Calculated properties

Within r²SCAN, monoclinic AgScInO$_4$H (P2$_1$/m) is found to have a shear modulus of elasticity of 36 GPa and a Young's modulus (Y) of 96 GPa.